VBa2F8 [No. 12] was studied in HSE06, where its sizes of the largest moments within atomic spheres (V) equals 0.78 μB. Within HSE06, SrLaB2O6 [No. 15] is found to have a sizes of the largest moments within atomic spheres (O) of 0.17 μB. Within HSE06, FeMg2O4 [No. 227] is found to have a sizes of the largest moments within atomic spheres (Fe) of 3.56 μB. IrTiLi4O6 [No. 5] was studied in HSE06, where its sizes of the largest moments within atomic spheres (Ir) equals 0.51 μB. Within HSE06, Mn7AgO12 [No. 204] is found to have a sizes of the largest moments within atomic spheres (Mn) of 3.40 μB. Within HSE06, Cr4MgCu3O12 [No. 204] is found to have a sizes of the largest moments within atomic spheres (Cr) of 2.27 μB. Pa2BrCl8 [No. 12] was studied in HSE06, where its sizes of the largest moments within atomic spheres (Pa) equals 0.42 μB. Within HSE06, Cu3Sr2O5 [No. 71] is found to have a sizes of the largest moments within atomic spheres (Cu) of 0.70 μB. Within HSE06, K2NaCrCl6 [Fm-3m] is found to have a sizes of the largest moments within atomic spheres (Cr) of 2.74 μB. Within HSE06, V2AlBa2F11 [No. 145] is found to have a sizes of the largest moments within atomic spheres (V) of 2.23 μB. Within HSE06, V2NaO4 [No. 26] is found to have a sizes of the largest moments within atomic spheres (V) of 1.50 μB. Within HSE06, MnZnBaF6 [No. 149] is found to have a sizes of the largest moments within atomic spheres (Mn) of 4.27 μB. TaGa2Sr3O9 [No. 164] was studied in HSE06, where its sizes of the largest moments within atomic spheres (O) equals 0.31 μB. Within HSE06, potassium hexafluoromolybdate(III) (K3MoF6) [No. 225] is found to have a sizes of the largest moments within atomic spheres (Mo) of 1.73 μB. Ti2O6P [No. 12] was studied in HSE06, where its sizes of the largest moments within atomic spheres (Ti) equals 0.63 μB. Within HSE06, CaMn(PO4)2 [C2/m] is found to have a sizes of the largest moments within atomic spheres (Mn) of 2.57 μB. FeSr4SbO8 [No. 65] was studied in HSE06, where its sizes of the largest moments within atomic spheres (Fe) equals 4.03 μB and its sizes of the largest moments within atomic spheres (O) equals 0.13 μB. AmMo(PO4)2 [C2/m] was studied in HSE06, where its sizes of the largest moments within atomic spheres (Am) equals 5.52 μB and its sizes of the largest moments within atomic spheres (Mo) equals 1.72 μB. Within HSE06, IrNaKBr6 [No. 149] is found to have a sizes of the largest moments within atomic spheres (Ir) of 0.62 μB. Within HSE06, Na3VS3O12 [No. 2] is found to have a sizes of the largest moments within atomic spheres (V) of 1.56 μB. Within HSE06, SnInBa2O6 [No. 225] is found to have a sizes of the largest moments within atomic spheres (O) of 0.18 μB. Ag2Rb3F9 [No. 164] was studied in HSE06, where its sizes of the largest moments within atomic spheres (Ag) equals 0.89 μB and its sizes of the largest moments within atomic spheres (F) equals 0.25 μB. Within HSE06, WFeCl5 [No. 15] is found to have a sizes of the largest moments within atomic spheres (Fe) of 3.57 μB and a sizes of the largest moments within atomic spheres (W) of 1.80 μB. Ba3LaMn2O8 [Amm2] was studied in HSE06, where its sizes of the largest moments within atomic spheres (Mn) equals 3.12 μB.